{"compound": "Mo3Al8", "space_group": "C2/m", "method": "DFT-r2SCAN", "total spin moment [μB/formula unit]": 0.00}
{"compound": "MnCu2Al Heusler alloy", "space_group": "Fm-3m", "method": "DFT-PBEsol", "total spin moment [μB/formula unit]": 3.43}
{"compound": "WVS3Se", "space_group": "P3m1", "method": "DFT (LDA)", "total spin moment [μB/formula unit]": 0.00}
{"compound": "TaMn2", "space_group": "P63/mmc", "method": "DFT (LDA)", "total spin moment [μB/formula unit]": 0.00}
{"compound": "Na3FeO2", "space_group": "Imm2", "method": "DFT-r2SCAN", "total spin moment [μB/formula unit]": 0.00}
{"compound": "Cu2Ag7", "space_group": "I4/mmm", "method": "DFT-r2SCAN", "total spin moment [μB/formula unit]": 0.00}
{"compound": "magnesium selenide", "space_group": "P63/mmc", "method": "r2SCAN+rVV10", "total spin moment [μB/formula unit]": 0.00}
{"compound": "Hf2WV2Se10", "space_group": "P-3m1", "method": "rVV10", "remark": "another spin order may be lower", "total spin moment [μB/formula unit]": 2.15}
{"compound": "K2Co(SeO3)2", "space_group": "C2/m", "method": "r2SCAN+U", "total spin moment [μB/formula unit]": 0.00}
{"compound": "KMgBe3F9", "space_group": "P-6c2", "method": "r2SCAN0", "total spin moment [μB/formula unit]": 0.00}
{"compound": "ThZr5Pt3", "space_group": "Fmm2", "method": "DFT-r2SCAN", "total spin moment [μB/formula unit]": 0.00}
{"compound": "Mn2Be3Si", "space_group": "P63/mmc", "method": "DFT-r2SCAN", "total spin moment [μB/formula unit]": 4.24}
{"compound": "W9Ir9B2", "space_group": "Pmm2", "method": "DFT-PBE", "total spin moment [μB/formula unit]": 0.00}
{"compound": "Cd3AsI3", "space_group": "Pm", "method": "DFT-r2SCAN", "total spin moment [μB/formula unit]": 0.00}
{"compound": "Cu8Cd15In8BPS31", "space_group": "P1", "method": "r2SCANh", "total spin moment [μB/formula unit]": 0.00}
{"compound": "SrInAlTe4", "space_group": "I222", "method": "DFT-r2SCAN", "total spin moment [μB/formula unit]": 0.00}
{"compound": "NiIrZn", "space_group": "I4mm", "method": "DFT-r2SCAN", "total spin moment [μB/formula unit]": 0.00}
{"compound": "Ni5Pt3", "space_group": "Immm", "method": "DFT-r2SCAN", "total spin moment [μB/formula unit]": 5.33}
{"compound": "NbMoV2O8", "space_group": "Pmmm", "method": "DFT-PBE", "remark": "another spin order may be lower", "total spin moment [μB/formula unit]": 3.94}
{"compound": "CrAlH6", "space_group": "R-3", "method": "mBJ", "remark": "another spin order may be lower", "total spin moment [μB/formula unit]": 3.00}
{"compound": "CaCuO2", "space_group": "Cmcm", "method": "DFT-r2SCAN", "total spin moment [μB/formula unit]": 0.00}
{"compound": "KAlP2", "space_group": "P212121", "method": "DFT-HSE06", "total spin moment [μB/formula unit]": 0.00}
{"compound": "Heusler SmAg2In", "method": "DFT-r2SCAN", "remark": "4f moments left out", "total spin moment [μB/formula unit]": 0.00}
{"compound": "Rh2O3", "space_group": "R-3c", "method": "PBE0", "total spin moment [μB/formula unit]": 0.00}